{"compound": "CaMg5Se6 (1 0 -1) surface", "space_group": "C2/m", "system": "outermost layer Se, subsurface CaMg5Se4", "method": "r²SCAN", "surface energy [J/m2]": 0.40}
{"compound": "AgVO(AsO4)", "space_group": "P21/c", "method": "r2SCAN+U", "electron density of states mass [m_e]": 9.8, "effective density of conduction states at 300 K [per cm³]": 7.7e+20, "distance to the next conduction band of its spin [eV]": 0.00, "hole mass [m_e]": 6.4, "hole density of states mass [m_e]": 6.8, "effective density of valence states at 300 K [per cm³]": 4.4e+20}
{"compound": "PdPt3S4", "space_group": "P42/m", "method": "r²SCAN", "field gradient Vzz (S) [×10²¹ V/m²]": -5.07, "field gradient's asymmetry (S)": 0.09, "quadrupole coupling size (S) [MHz]": 8.50, "highest NQR line (S) [MHz]": 4.26}
{"compound": "WV4C5", "space_group": "P-6m2", "method": "HISS", "calculated band gap [eV]": 0.00}
{"compound": "Au2ZnGa", "space_group": "C2/c", "method": "r²SCAN", "resistivity times mean free path along worst axis [×10⁻¹⁶ Ω m²]": 12.7}
{"compound": "C13H10O5", "space_group": "P-1", "method": "r2SCAN+rVV10", "electron mass (at 12° from the normal to the ac plane) [m_e]": 9.8, "electron mass (at 12° from a) [m_e]": 24}
{"compound": "CoIr5", "space_group": "P-62m", "method": "r2SCAN + SOC", "magnetic anisotropy constant [MJ/m³]": 3.09, "magnetic anisotropy energy [meV per magnetic atom]": 1.6}
{"compound": "LaTa3O9", "space_group": "Pnma", "system": "F on O's site, site 4c at 0.44 0.25 0.52, in the growth that favours it most", "method": "r2SCAN with HSE06 band edges", "remark": "further charges may be stable", "formation energy with Fermi level at valence band top (charge +1) [eV]": -3.08}
{"compound": "CdMnO2Cl", "space_group": "P21/m", "method": "r2SCAN+U", "calculated band gap [eV]": 1.86}
{"compound": "Mg8Ni2In", "space_group": "C2/m", "method": "r²SCAN", "mean Bader basin volume (Mg) [Å³]": 8.0, "mean Bader basin volume (Ni) [Å³]": 47.2, "mean Bader basin volume (In) [Å³]": 50.0}
{"compound": "RhSbP", "space_group": "P21/c", "system": "vacancy on the Rh sublattice", "method": "r2SCAN with HSE06 band edges", "remark": "further charges may be stable", "unpaired electrons (charge 0)": 1}
{"compound": "Gd2CuSi3", "space_group": "Fmmm", "method": "r²SCAN", "field gradient Vzz (Cu) [×10²¹ V/m²]": 0.40, "field gradient's asymmetry (Cu)": 0.10, "quadrupole coupling size (Cu) [MHz]": 2.12, "highest NQR line (Cu) [MHz]": 1.06}
{"compound": "delafossite AgRhO2", "space_group": "R-3m", "method": "r²SCAN", "mean linear thermal expansion (100 K) [ppm/K]": 2.6, "mean linear thermal expansion (200 K) [ppm/K]": 4.9, "mean linear thermal expansion (300 K) [ppm/K]": 6.3, "mean linear thermal expansion (400 K) [ppm/K]": 7.0, "mean linear thermal expansion (500 K) [ppm/K]": 7.4, "mean linear thermal expansion (700 K) [ppm/K]": 7.8}
{"compound": "Y2VO4(AsO4)", "space_group": "I-4m2", "system": "n-type carriers", "method": "HSE06 + SOC", "Seebeck coefficient at 600 K (doping 1e+18 per cm³) [μV/K]": -676, "Seebeck coefficient at 600 K (doping 1e+19 per cm³) [μV/K]": -478, "Seebeck coefficient at 600 K (doping 1e+20 per cm³) [μV/K]": -283, "Seebeck coefficient at 600 K (doping 1e+21 per cm³) [μV/K]": -110}
{"compound": "Hf2ZrGa3Al6", "space_group": "Fmmm", "system": "at 4 GPa", "method": "r²SCAN", "remark": "without LO-TO splitting", "top optical phonon [cm-1]": 359}
{"compound": "RaRh2O6", "space_group": "P-31m", "method": "r²SCAN", "energy above hull [meV/atom]": 36, "cohesive energy [eV/atom]": 4.56, "density [g/cm³]": 6.39, "formation energy with spin-orbit coupling [eV/atom]": -1.300}